Simulation summary

crystal & symmetry & theory & result \\
\hline
B2 LiPd & - & WC & volume of the conventional unit cell 25.56 Å³; number of formula units Z 1 \\
CrSi2 & Fm-3m & PET-OMat-S (machine-learned potential) & volume of the conventional unit cell (12 atoms) 178.5 Å³ \\
CaNi2Si & P63/mmc & r²SCAN & volume of the conventional unit cell (Z = 2) 133.6 Å³ \\
Ca₃InAs₃ & No. 8 & BEEF-vdW & volume of the conventional unit cell 753.5 Å³; number of atoms in the cell 28 \\